DFT results

GW (G0W0 from PBEsol) run on Pb4Sn2S3Se3 (Cm) (remark: doubtful: the gap is so narrow that the bands may be crossed or inverted) finished: calculated VBM–CBM gap = 0.11 eV